Computed values

ZrInLiBr6 (space group No. 163) by r²SCAN+rVV10 → principal component of the electric field gradient at the lithium site 0.00 ×10²¹ V/m², principal component of the electric field gradient at the indium site -0.60 ×10²¹ V/m², EFG asymmetry (In) 0.00, unsigned quadrupole coupling constant (QCC) of In 11.3 MHz, highest-frequency In NQR line 1.88 MHz, principal component of the electric field gradient at the zirconium site -0.47 ×10²¹ V/m²
CrPoCl (space group No. 59) by r²SCAN+rVV10 → calculated electronic band gap E_g with SOC included 0.00 eV
LiNb(PO4)2 (space group C2/m) by r²SCAN shifted to the HSE06 gap → n(589 nm) at 34° from c 1.65, n_b(589 nm) 1.68, principal refractive index at 589 nm (17° from a) 1.71
MnLa2BaSe5 (space group No. 140) by r2SCAN → ΔE_f -2.06 eV per atom
TiGa2O5 (space group No. 63) by r2SCAN → ΔE_f -2.51 eV per atom
UCr6S8 (space group No. 148) by r2SCAN → principal component of the electric field gradient at the chromium site -2.61 ×10²¹ V/m², EFG asymmetry (Cr) 0.29, unsigned quadrupole coupling constant (QCC) of Cr 9.46 MHz, highest-frequency Cr NQR line 4.80 MHz
YFePdSi2 (space group I-4m2) by r2SCAN → yttrium 4d density of states at the Fermi energy per eV per yttrium atom 0.67, iron 3d density of states at the Fermi energy per eV per iron atom 1.52, palladium 4d density of states at the Fermi energy per eV per palladium atom 0.23, silicon 3p density of states at the Fermi energy per eV per silicon atom 0.23
Y3MgCo2 (space group P4/mmm) by r2SCAN → principal component of the electric field gradient at the magnesium site -0.85 ×10²¹ V/m², EFG asymmetry (Mg) 0.00, unsigned quadrupole coupling constant (QCC) of Mg 4.08 MHz, highest-frequency Mg NQR line 1.22 MHz, principal component of the electric field gradient at the cobalt site 0.55 ×10²¹ V/m², EFG asymmetry (Co) 0.00